Calculated properties

Crystal & Space group & System & Theory & Remark & Result \\
\hline
SrRu$_{0.5}$V$_{0.5}$O$_{3}$ & Pm$\bar{3}$m & random mixed crystal & r2SCAN+U & - & formation energy per atom -2.54 eV/atom \\
GdCoO3 & Pnma & - & r2SCAN+U & - & hole effective mass along the a axis 2.3 m_e; b-axis hole effective mass 2.8 m_e; effective hole mass along the crystallographic c axis 6.2 m_e \\
MgZnGa$_{2}$ & Pnma & - & r²SCAN & - & formation energy per atom -0.09 eV/atom \\
C19H13IN2O2 & P21 & - & r2SCAN+rVV10 & - & electron band mass 18.00 m_e \\
ZnIn$_{2}$TeSe$_{3}$ & P1 & at 300 K & r2SCAN+rVV10 & - & 50% thermal conductivity accumulation frequency 32 1/cm; 90% thermal conductivity accumulation frequency 61 1/cm \\
In5As3S3 & Pmm2 & - & r2SCAN+rVV10 & - & lattice thermal conductivity along the a axis at 300 K from the Boltzmann transport equation with r2SCAN 6.33 W/m-K; κ$_{ph}$(300 K) parallel to b from the Peierls–Boltzmann equation at the r²SCAN level 2.32 W/m-K; lattice contribution to the c-axis thermal conductivity at 300 K from Boltzmann transport theory at the r2SCAN level 3.33 W/m-K; MFP below which phonons contribute 50% of κ$_{lat}$ at 300 K (r²SCAN, BTE) 65.4 nm; mean κ$_{lat}$ at 300 K with no phonon–isotope scattering (r2SCAN phonon BTE) 4.01 W/m-K; relative weight of four-phonon processes in the scattering of heat-conducting phonons at 300 K (r2SCAN Boltzmann transport) 33.0 % \\
rhombohedral LaAlO$_{3}$ & - & aluminum monovacancy neighboring fluorine incorporated on the oxygen sublattice & r²SCAN & a level of F_O–v_Al may be missing & E$_{b}$ (> 0 is attractive) for (F$_{\mathrm{O}}$-V$_{\mathrm{Al}}$)′′ formed from F$_{\mathrm{O}}^{•}$ + V$_{\mathrm{Al}}$′′′ 1.17 eV \\
Y$_{6}$AsSe$_{5}$ & C2/m & - & r²SCAN & - & L* value 65; CIE a* 26; b* 50; C*$_{ab}$ 56 \\
ScZrRh$_{2}$ & P4/mmm & - & OFR2 & - & V/N 16.9 Å³ per atom \\
In(101)/ScPO$_{4}$(100) & - & - & r2SCAN+rVV10 with HSE06 band edges & - & Φ$_{Bn}$ 1.82 eV \\
amorphous Al14Ta9Te77 oxide & - & - & r2SCAN with HSE06's shift & a learned potential made the glass & computed band gap energy by the Tauc method 3.495 eV; index of refraction at 633 nm 2.084 \\
Mg3ZnO4 & Cm & at 300 K & r²SCAN & - & cubic anharmonic force as a percentage of the harmonic force at classical thermal displacements 19; four-phonon percentage of the total scattering rate of heat-carrying phonons 5; percent of lattice heat conduction due to interband phonon tunneling 1 \\
Hf2AgZn6 & P6/mmm & - & r²SCAN & - & d$_{NN}$(Zn–Zn) 2.49 Å; d$_{NN}$(Ag–Zn) 2.90 Å; d$_{NN}$(Hf–Zn) 2.92 Å \\
Sc$_{2}$Cu$_{2}$Bi & P4/mbm & - & r²SCAN & - & d$_{NN}$(Cu–Cu) 2.39 Å; d$_{NN}$(Cu–Bi) 2.78 Å; d$_{NN}$(Sc–Cu) 2.80 Å \\
Ta$_{2}$Nb$_{5}$Mo$_{4}$ & C2/m & - & r²SCAN & - & energy width ΔE of the hyperbolic window 0.00 eV; mean imaginary part of the interband dielectric function from 800 to 2500 nm 36 \\
LaScS$_{3}$ & Pnma & p-type transport & HSE06 + spin-orbit coupling & - & peak relaxation-time-normalized power factor at 300 K with S at least 100 μV K⁻¹ in absolute value 3.6 ×10¹⁰ W/(m K² s); peak relaxation-time-normalized power factor at 600 K with S at least 100 μV K⁻¹ in absolute value 17 ×10¹⁰ W/(m K² s) \\
Y$_{2}$GeO$_{5}$ & Pnma & at 300 K & r²SCAN & - & median phonon MFP for thermal transport 76 nm; median heat-carrier speed 3.6 km s⁻¹; median heat-carrier lifetime 20 ps \\
Gd$_{4}$O$_{4}$(BO$_{3}$)Cl & P2$_{1}$/c & - & HSE06 & - & computed energy band gap 6.14 eV \\
film of PdHg(110) on CuInSe$_{2}$(110) & - & - & r2SCAN+rVV10 & this method failed a lab check: work of separation & ideal work of separation (W$_{sep}$) 0.89 J/m^2 \\
SrNiF$_{4}$(010) surface & Cmc2$_{1}$ & 7.2 Å film & HSE06 & not the ground state & VBM depth below vacuum 7.88 eV \\
MgIrZn$_{2}$(100) surface & I4/mmm & 7.6 Å film & MS-PBEl & doubtful & average DOS within approximately ±0.2 eV of the Fermi level 0.516 states/eV per atom \\
CaNi$_{2}$SiH & Cmcm & - & r²SCAN & - & net magnetization 0.00 μ_B/atom \\
InCrGaF6 & C2 & neutral In interstitial, 27-atom cell & PBEsol+DMFT & - & maximum PM-phase persistent d-shell moment 3.941 μ_B; maximum equal-time d-shell moment 3.968 μ_B \\
Ag$_{2}$MgSnS$_{4}$ & P$\bar{4}$2m & neodymium incorporated on the silver sublattice, in the growth that favours it most & r2SCAN with HSE06 band edges & further charges may be stable & ΔE$_{f}$(q = +2) with the Fermi energy at the VBM 0.39 eV; ΔE$_{f}$(q = 0) with the Fermi energy at the VBM 2.09 eV \\